DFT results

* SrCd2Ga2 [I4/mmm]: r2SCAN lightness (L*) 77, CIE 1976 a* coordinate -4, CIELAB yellow-blue coordinate b* -2, chroma in the CIE L*a*b* colour space 5
* hexagonal Sc₃NiIn [No. 194]: r2SCAN lightness (L*) 78, CIE 1976 a* coordinate 1, CIELAB yellow-blue coordinate b* 4, chroma in the CIE L*a*b* colour space 4
* orthorhombic La₃NiRh₂In₂Sn [No. 38]: r2SCAN lightness (L*) 79, CIE 1976 a* coordinate 0.00, CIELAB yellow-blue coordinate b* 4, chroma in the CIE L*a*b* colour space 4
* tetragonal Sc₂TiAuO [No. 123]: r2SCAN lightness (L*) 78, CIE 1976 a* coordinate -2, CIELAB yellow-blue coordinate b* 4, chroma in the CIE L*a*b* colour space 4
* Ti2Cu3Si [P63/mmc]: r2SCAN lightness (L*) 78, CIE 1976 a* coordinate 2, CIELAB yellow-blue coordinate b* -1, chroma in the CIE L*a*b* colour space 2
* rhombohedral Zr₄C₂Bi [No. 166]: r2SCAN lightness (L*) 73, CIE 1976 a* coordinate 6, CIELAB yellow-blue coordinate b* 11, chroma in the CIE L*a*b* colour space 12
* monoclinic Sn₆As₂TeSe₃ [No. 12]: r2SCAN+rVV10 lightness (L*) 87, CIE 1976 a* coordinate -1, CIELAB yellow-blue coordinate b* 3, chroma in the CIE L*a*b* colour space 3
* tetragonal Ca₂PdPt₃Ga₄ [No. 115]: r2SCAN lightness (L*) 85, CIE 1976 a* coordinate -2, CIELAB yellow-blue coordinate b* 9, chroma in the CIE L*a*b* colour space 9